DFT results

Task: estimate the LDA result for Zr2Ga3Al3 in P-4m2.
Answer: volume of the conventional unit cell 130.7 Å³ and number of formula units Z 1

Q: What does r2SCAN+rVV10 give for monoclinic TaMoV₂C₂ in Pm, #6?
A: The conventional cell volume is 71.38 Å³, the number of atoms in the cell is 6 and the volume per atom is 11.90 Å³.

Q: What does SevenNet-l3i5+D3(BJ) (machine-learned potential) give for hexagonal WMoSe₄ in P6̄m2, #187?
A: The volume of the conventional unit cell is 120.1 Å³ and the number of formula units Z is 1.

Q: What does r2SCAN+rVV10 give for rhombohedral ZnSnF₆ in R3̄, #148 (remark: doubtful: it relaxed to a cell whose proportions differ from the given one's by over 8%)?
A: The conventional cell volume (hexagonal axes) is 303.8 Å³ and the number of formula units Z is 3.

Q: What does PBEsol give for rhombohedral Ti₂Se₃ in R3̄c, #167?
A: The conventional cell volume (hexagonal axes) is 593.1 Å³ and the number of atoms in the cell is 30.

Q: What does PBEsol give for orthorhombic CoNi₂RhAl₄ in Pmmm, #47?
A: The cell volume (Z = 1) is 96.72 Å³.

Task: estimate the r2SCAN result for tetragonal Mn₂NbO₆ in P4₂/mnm, #136.
Answer: unit cell volume 185.4 Å³, number of atoms in the cell 18 and volume per atom 10.30 Å³

Task: estimate the r2SCAN result for tetragonal Sc₂TiCoPd₈ in P4/mmm, #123.
Answer: cell volume V 181.7 Å³, number of atoms in the cell 12 and volume per atom 15.14 Å³

Q: What does r2SCAN give for trigonal Na₄Ti₅O₁₂ in P3̄, #147?
A: The unit-cell volume (Z = 1) is 233.3 Å³.

Q: What does PBEsol give for NaGaGeO4 in I-4?
A: The unit cell volume is 200.8 Å³ and the number of formula units Z is 2.

Task: estimate the r2SCAN+rVV10 result for trigonal WAs₂Te₂ in P3m1, #156.
Answer: unit-cell volume 129.7 Å³ and number of atoms in the cell 5

Task: estimate the PBEsol result for orthorhombic Hf₂Mo₂CN in Cmmm, #65.
Answer: unit cell volume (Z = 2) 165.0 Å³

Task: estimate the PBEsol result for rhombohedral SnHg₃ZnS₅ in R3m, #160.
Answer: unit cell volume (hexagonal axes) 758.0 Å³, number of atoms in the cell 30 and volume per atom 25.27 Å³

Task: estimate the PBEsol result for hexagonal BaHTeI in P6₃mc, #186.
Answer: volume of the conventional unit cell (Z = 2) 284.9 Å³

Task: estimate the MACE-MPA-0 (machine-learned potential) result for Sr2TeSe2 in I4/mmm.
Answer: cell volume V (10 atoms) 313.9 Å³ and volume per atom 31.39 Å³

Q: What does r2SCAN give for YTa3N6 in P21/c?
A: The volume of the unit cell is 981.6 Å³ and the number of atoms in the cell is 80.

Task: estimate the HISS+SOC result for tetragonal TaNb₇ in I4/mmm, #139.
Answer: cell volume 286.5 Å³ and number of formula units Z 2

Q: What does PET-OMAD-S (machine-learned potential) give for tetragonal HfNbC₂ in P4/mmm, #123?
A: The cell volume (4 atoms) is 46.28 Å³.

Task: estimate the HSEsol result for half-Heusler LuPdBi.
Answer: volume of the conventional unit cell 280.3 Å³, number of atoms in the cell 12 and volume per atom 23.36 Å³

Q: What does PET-MAD-S 1.6 (machine-learned potential) give for trigonal ZrMo₃N₄ in P3̄m1, #164?
A: The unit-cell volume is 84.54 Å³, the number of formula units Z is 1 and the volume per atom is 10.57 Å³.

Q: What does r2SCAN give for trigonal Ba₂Li₆In in P3̄m1, #164?
A: The volume of the conventional unit cell (9 atoms) is 261.3 Å³.

Q: What does r2SCAN+D3(BJ)-ATM give for monoclinic HfZrGe₂O₈ in Cm, #8?
A: The cell volume V is 301.8 Å³ and the number of formula units Z is 2.

Q: What does PBEsol give for tetragonal Au₂AgAl in P4/mmm, #123?
A: The cell volume is 65.20 Å³, the number of atoms in the cell is 4 and the volume per atom is 16.30 Å³.

Task: estimate the rigid-ion Morse (force field) result for MgSc2SnO6 in R3.
Answer: unit cell volume (hexagonal axes) 347.9 Å³, number of formula units Z 3 and volume per atom 11.60 Å³

Task: estimate the r2SCAN+rVV10 result for orthorhombic Cs₂In₂SiP₄ in Ibam, #72.
Answer: unit-cell volume (Z = 4) 1021 Å³

Task: estimate the r2SCAN+U result for orthorhombic Fe₃O₂(BO₃) in Pbam, #55.
Answer: unit-cell volume 360.7 Å³ and number of atoms in the cell 36

Task: estimate the SCAN0 result for tetragonal AgAuCuPSe₄ in I4̄, #82.
Answer: unit cell volume (Z = 2) 362.8 Å³

Task: estimate the r2SCAN result for TcRh3 in R-3m.
Answer: cell volume (hexagonal axes) 331.7 Å³ and number of formula units Z 6

Q: What does r2SCAN+rVV10 give for C16H18N2O3S in P-1?
A: The volume of the unit cell (80 atoms) is 731.2 Å³.

Q: What does PBE give for AuCuAl2 in P-3m1?
A: The unit cell volume (4 atoms) is 68.31 Å³ and the volume per atom is 17.08 Å³.

Q: What does SevenNet-0 (machine-learned potential) give for orthorhombic Hf₅ZrMnZn₅ in Imm2, #44?
A: The cell volume V (24 atoms) is 428.1 Å³.

Q: What does r2SCAN+rVV10 give for tetragonal CaBiO₂Cl in I4mm, #107?
A: The cell volume V (Z = 2) is 181.7 Å³.